Calculated properties

r²SCAN gives Br6CsGa (space group P1) a volume of the unit cell of 321.0 Å³ and a number of formula units Z of 1.

PET-OMat-S (machine-learned potential) predicts that GeIn2S (space group Fdd2) has a volume of the unit cell (32 atoms) of 930.3 Å³ and a volume per atom of 29.07 Å³.

HISS predicts that A15 GaNb3 (space group Pm-3n) has a volume of the unit cell of 135.7 Å³, a number of formula units Z of 2 and a volume per atom of 16.96 Å³.

r²SCAN predicts that Mo9W2 (space group C2/m) has a volume of the unit cell of 346.3 Å³ and a number of atoms in the cell of 22.

GGA-PBE gives Ti3MoN2 (space group Imm2) a volume of the unit cell of 150.7 Å³ and a number of atoms in the cell of 12.

HISS+SOC gives Al5AsSb4 (space group Cm) a volume of the unit cell of 552.7 Å³ and a number of formula units Z of 2.

HISS predicts that Cu5Ti (space group Cmmm) has a volume of the unit cell of 152.4 Å³ and a number of atoms in the cell of 12.

optB88-vdW predicts that chalcopyrite CuGaSe2 (space group I-42d) has a volume of the unit cell (16 atoms) of 368.3 Å³.

HSE predicts that FeLaO3 (space group Imma) (remark: doubtful) has a volume of the unit cell of 243.5 Å³, a number of atoms in the cell of 20 and a volume per atom of 12.18 Å³.

HSE gives FSSc (space group P4/nmm) a volume of the unit cell (Z = 2) of 82.06 Å³.

r²SCAN+U predicts that CsFeMoBr6 (space group C2) has a volume of the unit cell (Z = 2) of 592.6 Å³.

r²SCAN+rVV10 gives CsI6RbSn (space group P4212) a volume of the unit cell of 769.5 Å³ and a number of formula units Z of 2.